cubic VMg3O4 (Pm-3m) by harmonic phonons (r2SCAN+U, with PBEsol+U's Born charges) -> ratio of upper to lower edge of the lowest phonon band gap (r2SCAN+U, 1 if no gap) 1.12, r2SCAN+U ZPE 71.3 meV per atom, vibrational entropy at 298 K (r2SCAN+U) 116.0 J/(mol K), harmonic isochoric heat capacity at 298 K from r2SCAN with a Hubbard U correction 149.6 J/(mol K)